First-principles data

Within r2SCAN, Cs$_3$Au$_2$Br in Immm, #71 is found to have a longest distance from Br to its first shell of neighbours of 3.643 Å.